Computed values

[r2SCAN+rVV10] amorphous B59N41 at 3.317 g/cm³ (remark: a learned potential made the glass): Young's modulus = 678.722 GPa, mean coordination = 4.212, mean bond length = 1.586 Å, formation energy = -0.602 eV/atom, pressure = 27.558 GPa
[r²SCAN] hexagonal AuZr4C2P (P-6m2): Young's modulus = 202 GPa, Poisson ratio = 0.30, density = 7.80 g/cm³, hydrostatic bulk modulus = 166 GPa, bulk over shear modulus = 2.14
[r2SCAN+rVV10] amorphous C65Si35 at 2.189 g/cm³ (remark: a learned potential made the glass): Young's modulus = 165.415 GPa, mean bond length = 1.799 Å, formation energy = 0.498 eV/atom, pressure = -2.455 GPa
[r2SCAN+rVV10] a-SiB1.692C3.077N1.923 (mass density 3.021 g cm⁻³) (remark: a learned potential made the glass): Young's modulus = 391 GPa, mean coordination = 3.54, mean bond length = 1.591 Å, formation energy = -0.142 eV/atom, pressure = 11 GPa
[r2SCAN+rVV10] a-C:H (16 at.% H, mass density 2.321 g cm⁻³) (remark: a learned potential made the glass): Young's modulus = 291 GPa, mean coordination = 3.24, mean bond length = 1.457 Å, formation energy = 0.432 eV/atom, pressure = 5.4 GPa